First-principles data

compound  space group  functional  remark  result
Sc3IrGa3Ge2  P-62m  r2SCAN  -  cell volume V 156.1 Å³; number of atoms in the cell 9
LiCaTlSn  F-43m  PBEsol  -  conventional cell volume 391.4 Å³; number of atoms in the cell 16; volume per atom 24.46 Å³
Ag3PtBr2Cl6  C2/m  r2SCAN+rVV10  -  cell volume V 564.7 Å³; number of formula units Z 2
AuSi  Immm  r2SCAN+SOC  -  volume of the unit cell (Z = 4) 145.3 Å³; volume per atom 18.16 Å³
Mg2Sc  Fd-3m  HSE06  -  unit cell volume (24 atoms) 561.3 Å³; volume per atom 23.39 Å³
GaAl5N6  Cm  PBE  -  cell volume V 259.6 Å³; number of formula units Z 2; volume per atom 10.82 Å³
thallium selenoiodide (Tl6SeI4)  P4/mnc  rVV10  -  unit-cell volume (22 atoms) 838.6 Å³; volume per atom 38.12 Å³
InAl3As3P  Cm  PET-OMAD-S (machine-learned potential)  -  unit cell volume 374.4 Å³; number of atoms in the cell 16
double perovskite Sr2YIrO6  P21/c  r2SCAN  -  volume of the unit cell 274.6 Å³; number of formula units Z 2; volume per atom 13.73 Å³
Ru6Ga5Al  Cmmm  r2SCAN  -  volume of the conventional unit cell 322.6 Å³; number of atoms in the cell 24
Lu2SeO5  Aem2  r2SCAN+D3(BJ)  -  unit-cell volume 868.7 Å³; number of formula units Z 8
ZnTe  F-43m  bond-order (force field)  -  unit cell volume (Z = 4) 219.1 Å³
Mn2CoGe  P4/mmm  r2SCAN  -  unit-cell volume (4 atoms) 53.32 Å³
Bi2In2Te3S3  Pm  LDA  -  conventional cell volume (10 atoms) 273.8 Å³
antifluorite Mg2Sn  Fm-3m  PET-OMAD-S (machine-learned potential)  -  unit cell volume 305.9 Å³; number of formula units Z 4; volume per atom 25.49 Å³
K2ZrSe3  C2/m  r2SCAN  -  volume of the conventional unit cell (Z = 4) 844.1 Å³; volume per atom 35.17 Å³
LaAc3  Pm-3m  r2SCAN  -  unit cell volume 175.5 Å³; number of atoms in the cell 4; volume per atom 43.88 Å³
potassium hexafluoroaluminate (K3AlF6)  R-3  HSE06  -  cell volume (hexagonal axes) 476.9 Å³; number of atoms in the cell 30; volume per atom 15.90 Å³
Pb2CdH6  I4/mmm  PBEsol  -  unit cell volume (Z = 2) 218.0 Å³; volume per atom 12.11 Å³
Co2NiAl  P4/mmm  HSE06  doubtful: it relaxed to a cell whose proportions differ from the given one's by over 8%  conventional cell volume 46.87 Å³; number of formula units Z 1
TmAgS2  I41md  HSE06+D3  -  unit cell volume 325.1 Å³; number of formula units Z 4; volume per atom 20.32 Å³
Rb4HfO4  P-1  r2SCAN  -  unit cell volume (Z = 2) 410.8 Å³
Pd7PtSn  Fmm2  SevenNet-l3i5 (machine-learned potential)  -  unit cell volume 577.1 Å³; number of atoms in the cell 36
Cr5B3  I4/mcm  revPBE+D3  -  unit cell volume (Z = 4) 282.9 Å³; volume per atom 8.840 Å³